{"compound": "Cd₅SSeTe₃", "space_group": "R3m, no. 160", "system": "+0.8% uniaxial deformation along [0001]", "method": "DFT-HSE06", "lowest zone-centre optic mode frequency (negative when imaginary) [1/cm]": 22.69}
{"compound": "Bi₈Se₉", "space_group": "R3̄m, no. 166", "method": "r2SCAN with spin–orbit coupling", "remark": "The undoped crystal's own electrons and holes change the coefficient by 10 μV/K or more up to 10²⁰ per cm³ at 300 K, up to 10²⁰ at 600 K and up to 10²⁰ at 900 K, and the second set's often at heavier doping and lower temperature too. Those values, of which some even have their sign reversed, hang on the overlap, and on giving electrons and holes the same relaxation time. r2SCAN can close a real gap. HSE06 gives these bands no gap", "undoped electrical conductivity over relaxation time along the a axis at 300 K [×10¹⁸ per Ω m s]": 15, "undoped electrical conductivity over relaxation time along the a axis at 600 K [×10¹⁸ per Ω m s]": 18, "undoped electrical conductivity over relaxation time along the a axis at 900 K [×10¹⁸ per Ω m s]": 21}
{"compound": "MgCuSn", "space_group": "F-43m", "system": "wavelength: 800, thickness: 10", "method": "DFT-PBEsol", "lowest principal plasma energy [eV]": 7.04, "middle principal plasma frequency normalised by the highest": 1, "width of the transparency window above the lowest plasmon [eV]": 0.00, "R at 800 nm [%]": 85, "plasmonic figure of merit −ε′/ε″ at 800 nm": 3.20, "lightness index L*": 68}
{"compound": "YScO₂Se", "space_group": "P2₁/m, no. 11", "system": "conduction-band electrons", "method": "r2SCAN with spin–orbit coupling", "300 K Seebeck coefficient when doped to 1e+18 carriers per cubic centimeter [uV/K]": -523, "300 K Seebeck coefficient when doped to 1e+19 carriers per cubic centimeter [uV/K]": -326, "300 K Seebeck coefficient when doped to 1e+20 carriers per cubic centimeter [uV/K]": -148, "300 K Seebeck coefficient when doped to 1e+21 carriers per cubic centimeter [uV/K]": -42}
{"compound": "ZnGa₂HfS₆", "space_group": "C2, no. 5", "method": "r2SCAN+rVV10", "formation energy per atom [eV per atom]": -1.14}
{"compound": "YScAl₂N₄", "space_group": "R3m, no. 160", "method": "DFT (LDA)", "remark": "doubtful: it includes the strain energy of another functional's geometry", "formation energy per atom [eV per atom]": -1.73}
{"compound": "(NH4)3Ga2(PO4)3", "space_group": "C2/c", "method": "DFT-r2SCAN", "hull distance [meV/atom]": 0.0, "atomisation energy per atom [eV per atom]": 4.35, "theoretical density [g/cm3]": 2.74, "experiment": "(NH4)3Ga2(PO4)3 (monoclinic): density = 2.732 g/cm³ (calculated from X-ray cell)"}
{"compound": "C13H9ClN2O2S", "space_group": "P-1", "method": "r2SCAN+rVV10", "conduction-band density-of-states effective mass [mₑ]": 8.0, "NC (300 K) [cm⁻³]": 5.7e+20, "spacing of the two lowest CBs [eV]": 0.22, "mh* [mₑ]": 4.3, "effective hole mass for density of states calculations [mₑ]": 5.4, "effective density of states at the valence band edge at 300 K [cm⁻³]": 3.2e+20}
{"compound": "Hf₃SnH", "space_group": "Pm3̄m, no. 221", "method": "DFT-r2SCAN", "formation energy per atom [eV per atom]": -0.34}
{"compound": "NiO2", "space_group": "R-3m", "system": "electrons", "method": "r2SCAN+U with spin–orbit coupling", "300 K Seebeck coefficient when doped to 1e+18 carriers per cubic centimeter [uV/K]": -640, "300 K Seebeck coefficient when doped to 1e+19 carriers per cubic centimeter [uV/K]": -442, "300 K Seebeck coefficient when doped to 1e+20 carriers per cubic centimeter [uV/K]": -249, "300 K Seebeck coefficient when doped to 1e+21 carriers per cubic centimeter [uV/K]": -92}
{"compound": "BaNb₂O₆", "space_group": "Pbam, no. 55", "system": "hole-type charge carriers", "method": "HSE06 with spin–orbit coupling", "900 K Seebeck coefficient when doped to 1e+18 carriers per cubic centimeter [uV/K]": 803, "900 K Seebeck coefficient when doped to 1e+19 carriers per cubic centimeter [uV/K]": 605, "900 K Seebeck coefficient when doped to 1e+20 carriers per cubic centimeter [uV/K]": 407, "900 K Seebeck coefficient when doped to 1e+21 carriers per cubic centimeter [uV/K]": 213}
{"compound": "Cu₂InAlTe₄", "space_group": "I4̄, no. 82", "method": "DFT-HSE06", "calculated Eg^dir [eV]": 1.505, "harmonic mean of the directional hole effective masses [mₑ]": 0.236}
{"compound": "CaAg4Ga2", "space_group": "R-3m", "method": "DFT-r2SCAN", "worst-axis ρ0λ [×10⁻¹⁶ Ω m²]": 19.8}
{"compound": "VNi2Al", "space_group": "Fm-3m", "method": "DFT-PBEsol", "DOS within ~0.2 eV of EF [states/eV per atom]": 0.959, "avg. Fermi velocity vF [10⁵ m/s]": 2.304, "G_VRH [GPa]": 61.14, "Young's modulus E in the Hill approximation [GPa]": 166.4, "C11 [GPa]": 227.4, "C12 [GPa]": 185.4}
{"compound": "Ti4SnSe8", "space_group": "R-3m", "method": "DFT-r2SCAN", "mean-field ordering temperature [K]": 272, "Weiss constant θ [K]": 272, "spin-wave bandwidth [meV]": 446}
{"compound": "C₇H₁₀BrNO₄S", "space_group": "P1̄, no. 2", "method": "r2SCAN+rVV10 shifted to the HSE06 gap", "refractive index n (λ → ∞)": 1.71, "ion-clamped dielectric constant": 2.93, "n at 589 nm": 1.74, "long-wavelength birefringence": 0.279, "refractive-index anisotropy at 589 nm": 0.311, "Abbe number Vd": 31}